Calculated properties

Compound & Space group & Case & Theory & n-type Seebeck coefficient S (n = 10²⁰ cm⁻³, T = 300 K, scattering rate ∝ DOS) [μV K⁻¹] & Thermopower at p = 10²⁰ cm⁻³ and T = 300 K with a scattering rate proportional to the density of states [μV K⁻¹] \\
\hline
PtNa2H6 & Fm-3m & temperature: 300, doping: 20 & scattering in proportion to the density of states in r2SCAN with spin-orbit coupling & -81 & 211 \\